Computed values

With r2SCAN+rVV10, we obtain for P-6m2 WC(10-10) on Pm-3m Ca3PN(110) (remark: this method failed a lab check: work of separation) a work of separation of 1.41 J/m^2.
Calculations on YF3(010)/GeSe(001) with r2SCAN+rVV10 yield a work of separation of 0.242 J/m^2, a shortest interatomic distance across the interface of 2.79 angstrom and a potential step due to the interface dipole of 0.364 eV.
Calculations on CsBr(110)/Na2Te(111), lattice match 3 with r2SCAN+rVV10 yield a work of separation of 0.294 J/m^2, a shortest interatomic distance across the interface of 2.82 angstrom and a potential step due to the interface dipole of -0.274 eV.
With r2SCAN+rVV10, we obtain for YSe(100)/LaOBr(001) (remark: this method failed a lab check: work of separation) a work of separation of 0.67 J/m^2.